DFT results

At the r2SCAN with HSE06 band edges level, substitutional P on the Si site in CdMgSi₂As₄ [I4̄, tetragonal] (defect at 2d (0, 0.5, 0.75), synthesis conditions under which it forms most readily) (remark: further charges may be stable) shows a formation energy with Fermi level in mid gap of 1.21 eV.
According to r2SCAN+rVV10 with HSE06 band edges, a missing Sb atom in tetradymite-type Sb₂Te₂Se (at the chemical potential limit most favorable to the defect) has a formation energy with Fermi level in mid gap of -0.02 eV.
At the r2SCAN with HSE06 band edges level, P on S's site in NaLuS2 [R-3m] (in the growth that favours it most) (remark: further charges may be stable) shows a formation energy with Fermi level in mid gap of 1.15 eV.
According to r2SCAN+rVV10 with HSE06 band edges, a missing S atom in berndtite (SnS₂) [P3̄m1, trigonal] (at the chemical potential limit most favorable to the defect) (remark: further charges may be stable) has a formation energy with Fermi level in mid gap of 1.03 eV.
According to r2SCAN with HSE06 band edges, a P self-interstitial in wurtzite GaP (at the chemical potential limit most favorable to the defect) has a formation energy with Fermi level in mid gap of 3.60 eV.
According to r2SCAN+rVV10 with HSE06 band edges, a missing In atom in InScS₃ [Cmc2₁, orthorhombic] (at the chemical potential limit most favorable to the defect) has a formation energy with Fermi level in mid gap of 1.92 eV.
At the r2SCAN with HSE06 band edges level, antisite Se on the Hg sublattice in defect chalcopyrite Al₂HgSe₄ (at the chemical potential limit most favorable to the defect) shows a formation energy with Fermi level in mid gap of 1.16 eV.
According to r2SCAN with HSE06 band edges, substitutional Sr on the Ag site in 2H delafossite CoAgO₂ (at the chemical potential limit most favorable to the defect) (remark: further charges may be stable) has a formation energy with Fermi level in mid gap of 3.26 eV.
According to r2SCAN+rVV10 with HSE06 band edges, Se vacancy in Ba3InSe4Br [I4/mcm] (in the growth that favours it most) has a formation energy with Fermi level in mid gap of 1.24 eV.
According to r2SCAN+rVV10 with HSE06 band edges, antisite Se on the Cd sublattice in CdMgSe₂ [P3m1, trigonal] (at the chemical potential limit most favorable to the defect) (remark: further charges may be stable) has a formation energy with Fermi level in mid gap of 1.75 eV.
According to r2SCAN with HSE06 band edges, an O self-interstitial in BaGe₂O₅ [Cmce, orthorhombic] (at the chemical potential limit most favorable to the defect) (remark: further charges may be stable) has a formation energy with Fermi level in mid gap of 3.38 eV.
At the r2SCAN with HSE06 band edges level, substitutional Sb on the Sn site in cubic SnBaO₃ [Pm3̄m, cubic] (at the chemical potential limit most favorable to the defect) (remark: further charges may be stable; Its formation energy is below zero at every Fermi level, so either the crystal takes up this defect in bulk, or a competing phase that would limit it isn't listed) shows a formation energy with Fermi level in mid gap of -1.69 eV.